Simulation summary

crystal; space group; method; enthalpy of formation [eV per atom]; expt.
BaCuTeF; P4/nmm; DFT-PBEsol; -1.94; -
orthorhombic TiRhP; #62; DFT-r2SCAN; -1.25; -
SrB2Se6; Cmce; r2SCAN+rVV10; -0.63; -
tetragonal Mg₃SnSe₄; #121; r2SCAN+rVV10; -1.07; -
orthorhombic TlGaO₂; #46; DFT-r2SCAN; -1.57; -
orthorhombic Ni₃B; #62; vdW-DF2; -0.14; formation enthalpy = -88.9 kJ/mol (orthorhombic, 298 K)
La6Sb3As2P; C2/m; r2SCAN+rVV10; -1.65; -
tetragonal Rh₂CoNiAl₄; #123; DFT-PBEsol; -0.85; -
orthorhombic Co₅Ga₂As; #55; DFT-r2SCAN; -0.06; -
orthorhombic V₂MoSi; #40; DFT-r2SCAN; -0.52; -
CsKMo3O10; P-1; DFT-r2SCAN; -2.22; -
orthorhombic SrFeO(BO₃); #62; r2SCAN+U+rVV10; -2.57; -